Formula & Space group & Theory & Result \\
\hline
silver astatide (AgAt) & Fm$\bar{3}$m & r2SCAN+rVV10 & cell volume V 240.7 Å³; number of atoms in the cell 8 \\
SnHf$_{3}$ & Pm$\bar{3}$m & N12 & cell volume V 83.82 Å³; number of formula units Z 1 \\